Simulation summary

r2SCAN+rVV10 gives the barium oxide (100) (Fm-3m)/InGa3N4(010) (Cm) [wurtzite (11-20)] interface a W_sep of 1.64 J m⁻², a d_min (film–substrate) of 2.03 angstrom and an interfacial dipole of -3.88 eV. r2SCAN+rVV10 predicts that Im-3m Cs(110) on Fd-3m YPt2(110) has a W_sep of 1.02 J m⁻², a d_min (film–substrate) of 3.48 angstrom and a V_CPD of -2.34 eV. r2SCAN+rVV10 predicts that the pentatitanium trisilicide (10-10) (P63/mcm)/PtAl(100) (P213) interface has a W_sep of 3.69 J m⁻², a d_min (film–substrate) of 2.40 angstrom and a V_CPD of -0.49 eV. r2SCAN+rVV10 predicts that the titanium monosilicide (001) (Pnma)/HgCdTe2(100) (P-4m2) [zincblende (110)] interface (remark: this method failed a lab check: work of separation) has a W_sep of 1.39 J m⁻². r2SCAN+rVV10 gives the ZrRu(111) (Pm-3m)/Bi2OS2(001) (P4/nmm) interface (remark: this method failed a lab check: work of separation) a W_sep of 2.65 J m⁻². r2SCAN+rVV10 gives the cadmium sulfide (110) (F-43m)/cuprous oxide (110) (Pn-3m) interface, lattice match 2 a W_sep of 1.03 J m⁻², a d_min (film–substrate) of 2.11 angstrom and an interfacial dipole of 0.193 eV. r2SCAN+rVV10 predicts that the HfMo2(110) (Fd-3m)/BiAlO3(11-20) (R3c) interface (remark: this method failed a lab check: work of separation) has a W_sep of 4.22 J m⁻². r2SCAN+rVV10 gives P63/mmc Zr2N2S(0001) on Pnma TaVO5(010) a W_sep of 0.89 J m⁻², a d_min (film–substrate) of 2.03 angstrom and an interfacial dipole of -0.88 eV.